Fe4Pt9Au3 (P4/mmm)
functional: r²SCAN
volume of the conventional unit cell: 483.2 Å³
number of atoms in the cell: 32

Al8 Nb1 Ni1 Ta2 (Fmmm)
functional: SevenNet-0 (machine-learned potential)
volume of the conventional unit cell (96 atoms): 1503 Å³

Si1 Sn1 (F-43m)
functional: r²SCAN
volume of the conventional unit cell: 219.0 Å³
number of formula units Z: 4

Nb3Pd4 (I4/mmm)
functional: r²SCAN
volume of the conventional unit cell (14 atoms): 228.2 Å³

Sb4 Si3 (P63/m)
functional: HSE06
volume of the conventional unit cell: 445.9 Å³
number of atoms in the cell: 14

Ag2 Ba1 Cu1 Se3 (P21/m)
functional: r²SCAN
volume of the conventional unit cell: 326.2 Å³
number of atoms in the cell: 14

K1 Nb1 Se2 (P63/mmc)
functional: r2SCAN+rVV10
volume of the conventional unit cell (Z = 2): 180.7 Å³
volume per atom: 22.59 Å³

Pb1 Se2 Ta1 (P-6m2)
functional: r2SCAN+SOC
volume of the conventional unit cell: 98.90 Å³
number of formula units Z: 1

TaO2F (P6/mmm)
functional: r²SCAN
volume of the conventional unit cell: 372.2 Å³
number of atoms in the cell: 24

Cu1 Fe1 O5 P1 (Pnma)
functional: r2SCAN+U
volume of the conventional unit cell (32 atoms): 347.2 Å³

Mo2GeSi3 (P4/mmm)
functional: BEEF-vdW
volume of the conventional unit cell: 167.9 Å³
number of formula units Z: 2

Al5 As1 N3 P1 (Imm2)
functional: GGA-PBEsol
volume of the conventional unit cell: 281.2 Å³
number of formula units Z: 2
volume per atom: 14.06 Å³

NiRuSe4 (P21/c)
functional: r²SCAN
volume of the conventional unit cell (12 atoms): 216.5 Å³

O6 Os1 Sr2 (P21/c)
functional: r²SCAN
volume of the conventional unit cell: 274.3 Å³
number of formula units Z: 2

Ti4W (I4/m)
functional: GGA-PBEsol
volume of the conventional unit cell: 163.4 Å³
number of atoms in the cell: 10

Hg4 S1 Se2 Te1 (Cm)
functional: LDA
volume of the conventional unit cell: 458.1 Å³
number of formula units Z: 2